Simulation summary

Task: estimate the DFT-PBEsol result for In$_4$BaGe$_2$ (No. 136).
Answer: volume of the unit cell 367.3 Å³ and number of atoms in the cell 14

Q: What does DFT-r2SCAN give for AlPd$_2$Ba (No. 59)?
A: The volume of the unit cell is 191.2 Å³ and the number of formula units Z is 2.